Computed values

A15 V₃Sn by PBEsol+DMFT => max. long-lived d moment (PM state) 0.425 μ_B, max. instantaneous d moment 1.963 μ_B